First-principles data

We ran r²SCAN with HSE06 band edges on Mg on Al's site in InAlO3 [P63/mmc] (remark: further charges may be stable) and found that its zero phonon line (electron capture at charge 0) is 2.65 eV, its relaxation energy (electron capture at charge 0) is 1.08 eV, its mean phonon energy (electron capture at charge 0) is 67 meV, its lower bound on the Huang Rhys factor (electron capture at charge 0) is 16.0, its classical barrier to nonradiative capture (electron capture at charge 0) is 0.57 eV and its emission peak if radiative (electron capture at charge 0) is 1.57 eV.

When ZnHg₃Te₄ [Amm2] is calculated with Stillinger-Weber (force field), the lowest optical phonon at the zone centre (negative if imaginary) is 17.30 cm⁻¹.

When an Y₂MgVO₆(010) slab [P2₁/c] (terminated by 2 O over Y) is calculated with r²SCAN+U, the surface energy is 1.42 J/m2.

We ran r²SCAN on Mg2TiNbN4 [P2/m] and found that its daylight through a 10 nm film is 63 %, its width of hyperbolic range is 0.32 eV and its mean interband ε2 from 800 to 2500 nm is 0.94.

When CdSnS₃ [Pnma] is calculated with PBEsol, the volume is 21.3 Å³/atom.

We ran r²SCAN on BaZrRuGeO [P4/nmm] and found that its density is 7.21 g/cm³, its cohesive energy is 5.65 eV/atom and its states at Fermi level is 0.338 per eV per atom.

We ran r²SCAN0 on a neutral Al antisite on the Ga site (AlGa) (site 1 of 3) in YGa₆AlN₈ [P4̄2m] (32-atom supercell) and found that its calculated widest gap near the Fermi level is 4.123 eV and its calculated gap between filled and empty levels is 4.123 eV.

When holes in Sr2CrN3 [P-1] is calculated with r²SCAN + SOC (remark: The undoped crystal's own electrons and holes change the coefficient by 10 μV/K or more up to 10¹⁸ per cm³ at 600 K and up to 10¹⁹ at 900 K, and the second set's often at heavier doping and lower temperature too. Those values, of which some even have their sign reversed, hang on the gap, and on giving electrons and holes the same relaxation time. r2SCAN usually makes a gap too narrow. HSE06 gives these bands a gap of 1.94 eV), the highest power factor over relaxation time (300 K) is 13 ×10¹⁰ W/(m K² s), the highest power factor over relaxation time (600 K) is 12 ×10¹⁰ W/(m K² s) and the highest power factor over relaxation time (900 K) is 9.5 ×10¹⁰ W/(m K² s).

When La₂YScO₆ [P2₁/c] is calculated with HSE06, the shortest distance from Y to its first shell of neighbours is 2.230 Å and the longest distance from Y to its first shell of neighbours is 2.260 Å.

When a-Se₀.₆As₀.₂Te₀.₂ is calculated with r²SCAN+rVV10 (remark: a learned potential made the glass), the density is 4.73 g/cm³.

When SbAl₃BAs₅ [R3m] is calculated with r²SCAN, the volume is 22.8 Å³/atom.

When Ca3MgSi2O8 [C2/c] is calculated with r²SCAN, the mean Bader basin volume (Ca) is 11.9 Å³, the mean Bader basin volume (Mg) is 4.5 Å³, the mean Bader basin volume (Si) is 2.7 Å³ and the mean Bader basin volume (O) is 14.8 Å³.

When Y3Ta2N6 [I4/mmm] is calculated with r²SCAN, the bulk modulus is 189 GPa.

We ran HSE06 on 1T-TiSeS [P3m1] and found that its calculated band gap is 0.18 eV.

We ran r²SCAN+rVV10 shifted to the HSE06 gap on Rb₂Sc₂US₆ [C2/m] and found that its refractive index at 589 nm (perpendicular to the ab plane) is 2.07, its refractive index at 589 nm (at 32° from a) is 2.30 and its refractive index at 589 nm (at 32° from b) is 2.32.

We ran r²SCAN on MgZrRhIn [F-43m] and found that its energy above hull is 66 meV/atom, its cohesive energy is 4.36 eV/atom and its density is 7.70 g/cm³.

When KSn₂I₈ [C2/m] is calculated with r²SCAN+rVV10, the volume is 47.2 Å³/atom.

When C26H38N4O8P2 [P-1] is calculated with r²SCAN+rVV10, the electron density of states mass is 6.0 m_e, the effective density of conduction states at 300 K is 3.7e+20 per cm³, the distance to the next conduction band is 0.02 eV, the hole mass is 15 m_e, the hole density of states mass is 9.3 m_e and the effective density of valence states at 300 K is 7.2e+20 per cm³.

We ran rev-vdW-DF2 on NaWN2 [R-3m] and found that its net moment is 0.00 μB/atom.

We ran r²SCAN+rVV10 on C2H8AuBrN4S2 [C2/c] and found that its field gradient Vzz (Br) is -2.78 ×10²¹ V/m², its field gradient's asymmetry (Br) is 0.94, its quadrupole coupling size (Br) is 20.7 MHz and its highest NQR line (Br) is 11.8 MHz.

When Hg₅Re₂O₁₀ [P2₁/c] is calculated with r²SCAN+rVV10, the bulk over shear modulus is 3.18, the longitudinal sound speed is 2.63 km/s, the transverse sound speed is 1.24 km/s, the mean sound speed is 1.40 km/s, the Debye temperature is 161 K and the minimum lattice thermal conductivity is 0.43 W/(m K).

We ran MACE-MPA-0 (machine-learned potential) on TiRhCuPb [F4̄3m] and found that its lowest optical phonon at the zone centre (negative if imaginary) is 106.1 cm⁻¹.

We ran r²SCAN+rVV10 on Sr₄Bi₂S [Cmce] and found that its bulk modulus is 34 GPa.

When P-3m1 HfSe2(0001) on P21/m PbTi3O7(001) is calculated with r²SCAN+rVV10, the work of separation is 0.41 J/m², the shortest distance across is 2.95 Å and the interface dipole is -0.82 eV.